| formula | symmetry | case | theory | work function [eV] | observed |
|---|---|---|---|---|---|
| D019 Co3Pt | P63/mmc | (0001) slab, 6.1 Å film | HSEsol | 4.8 | - |
| TiMoN2 | P63/mmc | (10-13) slab | r2SCAN meta-GGA | 3.6 | - |
| Au4O5Te | I-4m2 | (112) surface | r2SCAN meta-GGA | 6.1 | - |
| L12 Pt3Sn | - | (311) slab, 3.6 Å film | HSE06 hybrid DFT | 5.0 | - |
| SrZnSn2 | Cmcm | (131) slab | r2SCAN meta-GGA | 3.8 | - |
| Mg3Zr4 | - | (101) thin film, about 9 Å thick ({771} on the underlying cubic axes) | HSE06 hybrid DFT | 3.3 | - |
| Li2MgNi2CuAs3 | Amm2 | (140) slab, no spin | r2SCAN meta-GGA | 4.4 | - |
| RuZn2Si | - | (10-10) thin film, about 10 Å thick (on the ordered crystal's own axes), with Fe for the outermost Ru | DFT (PBEsol) | 4.2 | - |
| Ta2NbAsP2 | Amm2 | (010) slab, 5.0 Å film | HSE06 hybrid DFT | 4.4 | - |
| CsF2 | I4/mmm | (001) slab, 17.8 Å film | r2SCAN meta-GGA | 7.2 | - |
| Sr7Bi2F10 | I4/mmm | (109) slab | r2SCAN meta-GGA | 2.5 | - |
| iron diboride (FeB2) | - | (10-10) thin film, about 10 Å thick, with Co for the outermost Fe | DFT-LDA | 5.1 | - |
| delta-molybdenum mononitride | P63mc | (0001) slab, terminated by 3 N, with 4 Mo beneath | r2SCAN meta-GGA | 6.2 | MoN (phase not stated): work function 5.33 eV (capacitor top electrode material) |
| C49 zirconium disilicide | - | (111) slab | r2SCAN meta-GGA | 4.0 | ZrSi2 (Cmcm): work function 3.9 eV (approximate mid-value of reported values) |
| Os3Si7 | Im-3m | (110) surface | r2SCAN meta-GGA | 4.7 | - |
| ZrCuGa | P63/mmc | (0001) slab, CuGa-terminated, with Zr beneath | r2SCAN meta-GGA | 4.8 | - |
| Cu12Sb3AsS16 | Amm2 | (100) slab, CuSbS2-terminated, with S, 2 Cu, S, CuSbS2 and Cu2S2 beneath | r2SCAN meta-GGA | 5.4 | - |
| YMgPd | P-62m | (11-20) slab, terminated by half a layer of Mg, with 2 Mg beneath | r2SCAN meta-GGA | 3.3 | - |
| Y5Ni2Bi | I4/mcm | (101) slab, Y-terminated, with Y and Ni beneath | r2SCAN meta-GGA | 2.6 | - |
| Pd2Cu2Sn | C2/m | (010) slab, 8.0 Å film | r2SCAN meta-GGA | 4.7 | - |
| SrPt2ZnGe | - | (100) thin film, about 9 Å thick (on the ordered crystal's own axes), with Pd for the outermost Pt | HSE12s | 3.6 | - |
| SmCo2P2 | I4/mmm | (105) surface | r2SCAN meta-GGA | 3.6 | - |
| Ca2Pd3 | P4/mbm | (100) slab, 10.5 Å film | r²SCAN+rVV10+SOC | 3.1 | - |
| IrSb | P63/mmc | (10-11) surface, ending in Ir over Sb | r2SCAN meta-GGA | 4.9 | - |